Within SevenNet-0 (machine-learned potential), SrCaO4 in P2/c is found to have a volume of the unit cell (12 atoms) of 170.2 Å³.
ScPt4Al in Pmn21 was studied in r2SCAN meta-GGA, where its volume of the unit cell equals 186.0 Å³ and its number of formula units Z equals 2.
Pt2Si3 in Pnma was studied in r2SCAN meta-GGA, where its volume of the unit cell equals 320.6 Å³, its number of formula units Z equals 4 and its volume per atom equals 16.03 Å³.
NaRhH6 in Amm2 was studied in r2SCAN meta-GGA, where its volume of the unit cell (16 atoms) equals 152.2 Å³ and its volume per atom equals 9.510 Å³.
ScTiV2P2 in I4mm was studied in PET-OMAD-S (machine-learned potential), where its volume of the unit cell (Z = 2) equals 168.8 Å³.
CuZnO2 in R3m was studied in SevenNet-l3i5 (machine-learned potential), where its volume of the unit cell (hexagonal axes) equals 145.8 Å³, its number of atoms in the cell equals 12 and its volume per atom equals 12.15 Å³.
Within PET-OMat-S (machine-learned potential), ScMgBiSb in P4/nmm is found to have a volume of the unit cell (Z = 2) of 202.6 Å³.
willemite-II Si3N4 in I-43d was studied in PBE+D3(BJ), where its volume of the unit cell (28 atoms) equals 268.2 Å³.
Within r2SCAN+U+rVV10, K3Mn2Br3Cl4 in Immm is found to have a volume of the unit cell of 687.1 Å³, a number of formula units Z of 2 and a volume per atom of 28.63 Å³.
C11b Cr2Al in I4/mmm was studied in DFT (PBE), where its volume of the unit cell equals 75.45 Å³ and its number of formula units Z equals 2.
boron nitride (BN) in P-6m2 was studied in rVV10, where its volume of the unit cell (4 atoms) equals 36.34 Å³.
RuNiBi2 in P-3m1 was studied in MACE-MPA-0 (machine-learned potential), where its volume of the unit cell equals 80.69 Å³ and its number of formula units Z equals 1.